PbTiO4 in I41md was studied in r²SCAN, where its hole mass (in the ab plane) equals 1.7 m_e and its hole mass (along c) equals 2.7 m_e.